revTPSS run on Mo2C (P-3m1) finished: cell volume V (Z = 1) = 37.14 Å³
DFT (LDA) run on BiF3 (Cmcm) finished: cell volume V (Z = 4) = 208.2 Å³